ScInS3 (space group Cmc21)
functional: r²SCAN
r2SCAN high-frequency relative permittivity: 5.93

La$_{4}$Ge$_{2}$AsCl (space group #139)
functional: r²SCAN+rVV10
ΔH$_{f}$: -1.52 eV per atom

CaMg$_{2}$ZnF$_{8}$ (space group #65)
functional: r²SCAN
electric field gradient (EFG) V$_{zz}$ at calcium nuclei: 2.26 ×10²¹ V/m²
asymmetry parameter η of the Ca EFG tensor: 0.27
unsigned quadrupole coupling constant (QCC) of Ca: 2.23 MHz
highest-frequency Ca NQR line: 0.475 MHz
electric field gradient (EFG) V$_{zz}$ at magnesium nuclei: 1.17 ×10²¹ V/m²
asymmetry parameter η of the Mg EFG tensor: 0.36

Rh$_{3}$PO$_{7}$ (space group #160), on the lattice of Co3PO7
functional: GGA-PBEsol
density of states within about 0.4 eV of the Fermi energy: 0.412 states/eV per atom

SmNiSi$_{2}$ (space group #63)
functional: r²SCAN
resistivity ρ$_{a}$ at T = 300 K: 17 micro-ohm cm
ρ (I ∥ b) at 300 K: 31 micro-ohm cm
resistivity ρ$_{c}$ at T = 300 K: 15 micro-ohm cm

Th$_{2}$HfTaSb$_{2}$ (space group #71)
functional: r²SCAN
K$_{0}$: 112 GPa

BiSeI (space group #12)
functional: HSE06+D3(BJ)
frequency of the lowest Γ-point optical mode (negative values denote imaginary frequencies): 40.45 1/cm

SrPd5As3 (space group Cmcm)
functional: r²SCAN
energy width ΔE of the hyperbolic window: 0.00 eV
average interband dielectric loss factor ε″ over the 800–2500 nm band: 37

CaScBi (space group #139)
functional: r²SCAN+rVV10
ε$_{2}$ at 0.5 eV excluding the intraband (Drude) term: 9.1
ε$_{2}$ at 0.75 eV excluding the intraband (Drude) term: 7.2
ε$_{2}$ at 1 eV excluding the intraband (Drude) term: 8.0
ε$_{2}$ at 1.25 eV excluding the intraband (Drude) term: 8.3
ε$_{2}$ at 1.5 eV excluding the intraband (Drude) term: 7.9
ε$_{2}$ at 2 eV excluding the intraband (Drude) term: 4.9

C$_{5}$H$_{5}$NO$_{2}$ (space group #19)
functional: r²SCAN+rVV10
m$_{h}$* along a: 3.9 m₀

C$_{12}$H$_{10}$Cl$_{2}$N$_{2}$S$_{2}$ (space group #9)
functional: r²SCAN+SOC
spin splitting ΔE$_{VB}$: 0.00 meV
conduction-band spin splitting Δ$_{c}$: 1 meV

amorphous aluminum silicon oxynitride (Si/(Al+Si) = 0.1, N/(N+O) = 0.27)
functional: r²SCAN+rVV10
remark: a learned potential made the glass
mass density (ρ): 3.08 g/cm³

thortveitite-type Mn$_{2}$V$_{2}$O$_{7}$ (1 1 1), O termination above O
functional: r²SCAN+U
on-site magnetic moment μ of the outermost Mn atoms: 3.99 Bohr magnetons

FeGa$_{2}$SeS$_{3}$ (space group #1)
functional: r²SCAN
Se 4p-band center vs. VBM (occupied states): -3.13 eV
S 3p orbital occupancy per atom: 4.7
S 3p-band center vs. VBM (occupied states): -3.59 eV

Ca5Sb3F (space group I4/mcm)
functional: r²SCAN+rVV10
shear modulus: 29.7 GPa
Young's modulus E: 72.7 GPa
Poisson's ratio σ: 0.22
calculated density: 3.94 g/cm³
bulk modulus −V(∂P/∂V): 44.0 GPa
A^U: 0.16

TiPt$_{14}$Cu (space group #123)
functional: r²SCAN
average volume per atom: 15.0 A^3/atom

CaIrNiSi2 (space group I-4m2)
functional: GGA-PBEsol
remark: without LO-TO splitting
maximum zone-center phonon frequency (no LO-TO splitting): 409 1/cm

LaCuP$_{2}$ (space group #129)
functional: r²SCAN
σ$_{abs}$/V for a small spherical nanoparticle in water at λ = 400–700 nm: 13 μm²/μm³
σ$_{abs}$/V for a small spherical nanoparticle in water at λ = 700–1350 nm: 8.5 μm²/μm³

BiMn$_{3}$(BO$_{3}$)$_{4}$ (space group #5)
functional: r²SCAN+U shifted to the HSE06 gap
refractive index along c* at a wavelength of 589 nm: 1.88
real part of the refractive index at 589 nm with the electric field 3° off the a axis: 2.15
n (λ = 589 nm, E at 3° to b): 2.19

Sr2TiPt4Ga3 (space group P-4m2)
functional: r²SCAN
log-log slope of magnetic moment versus volume: 1.21
bulk modulus −V(∂P/∂V): 106 GPa

C40 TaSi$_{2}$ (space group #180), dilute In solute
functional: r²SCAN
remark: it replaces Si; with a chemical potential of -0.22 eV for the replaced atom
solution energy E$_{sol}$ (elemental solute reference): 1.63 eV

cryolite-type Na$_{3}$MnF$_{6}$
functional: r²SCAN+U
calculated energy gap: 1.75 eV

orthorhombic AlGaN$_{2}$(010) deposited on fcc nickel(100)
functional: r²SCAN+rVV10
remark: an idealized interface; this method failed its lab check
clamped-ion inverse interface capacitance: -1.8 m²/F
clamped-ion EOT penalty: -0.6 Å

CdCu8 (space group I4/mmm)
functional: r²SCAN
C33: 175.6 GPa
C44: 74.33 GPa
Voigt-Reuss-Hill Poisson ratio ν$_{VRH}$: 0.355
polycrystalline longitudinal sound velocity: 4.718 km s⁻¹
transverse sound velocity v$_{t}$ of the polycrystalline aggregate: 2.237 km s⁻¹
θ$_{D}$ from the mean sound velocity: 323.9 K

LaAgTe$_{2}$ (space group #14)
functional: r²SCAN+rVV10
Te 5s-band center vs. VBM (occupied states): -10.90 eV
Te 5p orbital occupancy per atom: 4.6
Te 5p-band center vs. VBM (occupied states): -2.35 eV

Ba$_{2}$LaNbO$_{6}$ (space group #12), v$_{\mathrm{O}}$, site 4i at 0.27 0 0.2
functional: DD-RSH-CAM
remark: further charges may be stable
E(+/2+) - E$_{VBM}$: 4.46 eV
E$_{CBM}$ - E(+/2+): 1.28 eV
E(0/+) - E$_{VBM}$: 5.12 eV

LuNi$_{2}$Al$_{3}$ (space group #191)
functional: r²SCAN
partial DOS of Lu 5d states at E$_{F}$ per eV and Lu atom: 0.57
partial DOS of Lu 4f states at E$_{F}$ per eV and Lu atom: 0.002
partial DOS of Ni 3d states at E$_{F}$ per eV and Ni atom: 0.32
partial DOS of Al 3p states at E$_{F}$ per eV and Al atom: 0.21

Ni$_{5}$Ag (space group #123)
functional: r²SCAN
ΔH$_{f}$: 0.14 eV per atom

NbTe$_{5}$ (0 4 1) (space group #63)
functional: r²SCAN+rVV10
surface energy γ: 0.20 J/m2

Sr2RhTaO6 (space group I4/m), F on O's site, site 8h at 0.22 0.29 0
functional: r²SCAN with HSE06 band edges
remark: further charges may be stable
free-to-bound emission linewidth at 300 K (hole capture in charge state 0): 0.59 eV

Cs3CuF7 (space group P4/mbm)
functional: r²SCAN
intraband plasma frequency: 0.57 eV
Fermi velocity v$_{F}$ (rms): 0.61 ×10⁵ m/s
resistivity–mean free path product (ρλ): 147 ×10⁻¹⁶ Ω m²
lowest plasma frequency ω$_{p}$: 0.09 eV
Drude plasma energy (maximum over directions): 0.70 eV
ρ$_{0λ}$ along the best axis: 104 ×10⁻¹⁶ Ω m²

cementite-type Cr$_{3}$C(001) deposited on silica(100) (P4$_{1}$2$_{1}$2)
functional: r²SCAN+rVV10
shortest nearest-neighbor distance across the interface: 1.96 Å